Computed values

## Fe3Ge4RhY2 in P-4m2, tetragonal
r²SCAN results
magnetic moment: 8.77 μB/formula unit

## SiW in P4/mmm, tetragonal
r²SCAN results
magnetic moment: 0.00 μB/formula unit

## Na2O2 in Pa-3
r²SCAN results
magnetic moment: 0.00 μB/formula unit

## CoTa2W2 in I4/mmm, tetragonal
LDA (VWN) results
remark: not the ground state
magnetic moment: 0.00 μB/formula unit

## CuO4Re in Pnma, orthorhombic
r²SCAN results
magnetic moment: 0.00 μB/formula unit

## CCrHfN in R3m, rhombohedral
rev-vdW-DF2 results
remark: another spin order may be lower
magnetic moment: 2.40 μB/formula unit

## BaHCl in P4/nmm
r²SCAN results
magnetic moment: 0.00 μB/formula unit

## BaRhBi in C2/m
r²SCAN results
magnetic moment: 0.00 μB/formula unit

## Be2GeSiP4 in I-4
r²SCANh results
magnetic moment: 0.00 μB/formula unit

## Co2FeNi in I4/mmm, tetragonal
BLYP results
remark: another spin order may be lower
magnetic moment: 6.47 μB/formula unit

## Ag3HgPd4 in C2/m, monoclinic
r²SCAN results
magnetic moment: 0.00 μB/formula unit

## HfMn2Nb in P4/mmm, tetragonal
BEEF-vdW results
magnetic moment: 0.45 μB/formula unit

## CaNa2O7Ta2 in I4/mmm, tetragonal
HSE results
magnetic moment: 0.00 μB/formula unit

## RuCoAl in Cmcm
GGA-PBEsol results
remark: another spin order may be lower
magnetic moment: 1.91 μB/formula unit

## Ag2CsO4V in I-42m, tetragonal
r²SCAN results
magnetic moment: 0.00 μB/formula unit

## Al15Si4 in I-43d, cubic
r²SCAN results
magnetic moment: 0.00 μB/formula unit